NiAgSn8 (C222) by PBEsol → volume of the unit cell 471.7 Å³, number of formula units Z 2
Zn₂MgO₃ (Cm, #8) by PBEsol → volume of the unit cell 284.3 Å³, number of atoms in the cell 24, volume per atom 11.85 Å³